Computed values

Hf2TiAlN in No. 123 / DFT (r2SCAN) / permittivity at 633 nm (ε1) 9.7 / permittivity at 633 nm (ε2) 17
TaNi9Si2 in No. 123 / DFT (r2SCAN) / permittivity at 633 nm (ε1) -5.5 / permittivity at 633 nm (ε2) 30
Ba4PAt3 in No. 65 / r2SCAN+rVV10 / permittivity at 633 nm (ε1) 2.4 / permittivity at 633 nm (ε2) 1.1
TaVW in Imma / DFT (r2SCAN) / permittivity at 633 nm (ε1) 13 / permittivity at 633 nm (ε2) 38